| Compound | Symmetry | Functional | Highest Ag on-site moment magnitude within atom-centered spheres [μ_B] | Highest F on-site moment magnitude within atom-centered spheres [μ_B] |
|---|---|---|---|---|
| monoclinic Ag5F8 | C2/m, no. 12 | HSE06 | 0.56 | 0.14 |